Simulation summary

SrAgZnGa (space group R3m), on the lattice of SrPdZnGa
functional: DFT-r2SCAN
intrinsic resistivity at 300 K: 26 μΩ cm

InCuTi$_{4}$N$_{2}$ (space group P$\bar{6}$m2)
functional: DFT-PBEsol
intrinsic resistivity at 300 K: 66 μΩ cm